Simulation summary

wurtzite gallium mononitride by GFN1-xTB (tight binding) => cell volume V 51.83 Å³, number of atoms in the cell 4
silver gallium diselenide in P-4m2 by GAM => cell volume V (4 atoms) 109.8 Å³
manganese ruthenium iridium germanide MnRuIrGe in F-43m by DFT-PBEsol => cell volume V 214.1 Å³, number of formula units Z 4, volume per atom 13.38 Å³
VMoGe4 in Pmc21 by PET-OMat-S (machine-learned potential) => cell volume V 189.7 Å³, number of formula units Z 2